Calculated properties

compound  space group  theory  B0 [GPa]
Ni₂PO₄F  P2₁/c  r²SCAN  91
TiK₃Se₃  P2₁/c  r2SCAN+rVV10  23
InAu₅  R32  r²SCAN  138
La12Ir5OsO36  P-1  r²SCAN  82
RuCr₃N  Pm-3m  r²SCAN  164
Cu₂PS₃  Imm2  r²SCAN  79
Bi₂Cu₂Ba  P4/nmm  HSE06  52
Cu₄Y₄O₄SSe₃  P4mm  PET-OMAD-S (machine-learned potential)  88